Computed values

When FeNiAgF$_{6}$ (space group P$\bar{3}$1c, trigonal) is calculated with r²SCAN+U, the per-axis rms displacement of Ag atoms from equilibrium at 298 K is 0.125 Å, the per-axis rms displacement of Ni atoms from equilibrium at 298 K is 0.108 Å, the per-axis rms displacement of Fe atoms from equilibrium at 298 K is 0.107 Å and the per-axis rms displacement of F atoms from equilibrium at 298 K is 0.135 Å.
When Ni$_{4}$PtCo$_{4}$ (space group I4/mmm, tetragonal) (ε_[100] = -1.2%, uniaxial) is calculated with r²SCAN, the total magnetic moment per atom is 1.18 μB/atom.
When V$_{5}$Rb$_{3}$O$_{14}$ (space group P31m, trigonal) (at 300 kelvin) is calculated with r²SCAN, the median v$_{g}$ of heat-carrying phonons along the direction of lowest κ is 1.9 km s⁻¹.
When Ni$_{3}$RhSi$_{2}$ (space group Pmc2$_{1}$, orthorhombic) is calculated with HSE, the density of states within about 0.4 eV of the Fermi energy is 0.195 states/eV per atom.
When tetragonal TeO$_{2}$(110) on top of orthorhombic YF$_{3}$(101) is calculated with r²SCAN+rVV10, the work per unit area to separate the interface into two free surfaces is 0.502 J m-2, the shortest distance across the interface is 2.28 Å and the interface dipole potential step ΔV is -0.497 eV.
We ran r²SCAN with HSE06 band edges on O vacancy in beta-AgVO3 (space group Cm) (site 2a at 0.43 0 0.85, in equilibrium with the phases into which the crystal would decompose) and found that its ΔE$_{f}$(q = +2) with the Fermi energy at the VBM is -1.72 eV, its ΔE$_{f}$(q = +1) with the Fermi energy at the VBM is -0.27 eV, its ΔE$_{f}$(q = 0) with the Fermi energy at the VBM is 2.42 eV and its ΔE$_{f}$(q = -1) with the Fermi energy at the VBM is 4.27 eV.
We ran r²SCAN on ZrMnFe (space group Cmcm) and found that its D$_{calc}$ is 7.31 g/cm^3, its energy relative to the most stable decomposition products is 63 meV per atom, its crystal binding energy relative to isolated atoms is 4.65 eV per atom and its total DOS at the Fermi energy is 0.95 per eV per atom.
When TiZr$_{3}$O$_{8}$ (space group I$\bar{4}$2m, tetragonal) (+1.6% (001) biaxial strain) is calculated with G0W0+BSE, the binding energy of the first direct exciton is 0.469 eV, the spectral position of the lowest-energy bright exciton is 4.795 eV and the refractive index at λ = 589 nm from the Bethe–Salpeter equation is 2.324.
We ran GGA-PBEsol on a neutral Pt-on-Ga antisite (5-fold site) in Y2PtCu4Ga3 (space group P-4m2) (30-atom cell, from the pure elements) and found that its defect formation enthalpy ΔH$_{f}$ is -0.04 eV.
We ran the study of a defect in HSE06 (with r²SCAN+rVV10's lattice and size correction) on Al on Sn's site in CaMgSn2N4 (space group R-3m) and found that its donor level below the CBM (HSE06) is 2.38 eV, its defect acceptor ionization energy E$_{A}$ − E$_{V}$ calculated with HSE06 is 0.59 eV and its HSE06 trap depth of the deepest defect level, relative to the nearest band edge is 0.59 eV.
When ZnRhMg$_{2}$Sr (space group P4/mmm, tetragonal) is calculated with r²SCAN, the colour parameter L* is 70, the color coordinate a* is -5, the CIELAB b* is 2 and the C* is 5.
When 237Np Mössbauer spectroscopy of Np$_{2}$YK$_{3}$Te$_{6}$ (space group C2/m, monoclinic) is calculated with r²SCAN+rVV10, the δ$_{IS}$ (Np, rel. to NpAl$_{2}$) is 25 mm/s.
We ran rMS-RPBEl on mercury-site aluminum (next to 4 Te) in Zn$_{5}$Hg$_{2}$Se$_{2}$Te$_{5}$ (space group P1, triclinic) (1/4 substitution) (remark: doubtful: it includes the strain energy of another functional's geometry) and found that its ΔE$_{sub}$ is 0.25 eV.
We ran r²SCAN on Sr2Ni5Zn5 (space group Pmmm) and found that its elastic tensor component C$_{44}$ is 41.0 GPa, its elastic tensor component C$_{55}$ is 45.0 GPa and its elastic tensor component C$_{66}$ is 60.0 GPa.
We ran r²SCAN on LiSr2BiO (space group P4/mmm) and found that its Li–O nearest-neighbor distance is 2.29 Å, its Sr–O nearest-neighbor distance is 2.56 Å and its Sr–Bi nearest-neighbor distance is 3.44 Å.
We ran r²SCAN on a boron interstitial defect in Pt$_{2}$Ir (space group P$\bar{3}$m1, trigonal) and found that its single-atom boron binding energy in the host is 0.06 eV, its relaxation volume Ω$_{rel}$ of an interstitial boron atom is 9.2 Å³ and its change in total magnetic moment of the cell on adding one B atom is 0.00 μ_B.
When ZrYSb$_{2}$ (space group R$\bar{3}$m, rhombohedral) is calculated with TM, the formation energy is -0.94 eV per atom.
We ran r²SCAN on Ag7PdF4 (space group P-3m1) and found that its V/N is 14.6 A^3/atom.
When C10H10AgN3O5 (space group P-1, no. 2) is calculated with r²SCAN+rVV10, the electron effective mass is 2.30 m_0.
When a (021)-oriented surface of Al$_{4}$Mo (space group Cm, monoclinic) (Al-terminated, with Al and Al beneath) is calculated with r²SCAN, the work function Φ is 4.30 eV.
When MoTi$_{2}$Nb (space group Fm$\bar{3}$m, cubic) is calculated with GGA-PBEsol, the V/N is 16.0 A^3/atom.
When Cu$_{2}$CaF$_{6}$ (space group I4/mmm, tetragonal) is calculated with r²SCAN, the shear elastic modulus is 19.2 GPa, the Young's modulus of elasticity is 53.9 GPa, the Poisson's ratio is 0.40, the D$_{calc}$ is 4.24 g/cm^3, the bulk modulus is 90.4 GPa and the A^U is 9.8.
When trigonal CaMg$_{2}$As$_{2}$(10$\bar{1}$1) on top of cubic CaS(100) is calculated with r²SCAN+rVV10, the work per unit area to separate the interface into two free surfaces is 0.761 J m-2, the shortest distance across the interface is 2.45 Å and the interface dipole potential step ΔV is 0.282 eV.
We ran HSE on Hg$_{2}$CdS$_{2}$Se (space group R3m, rhombohedral) and found that its V/N is 27.0 A^3/atom.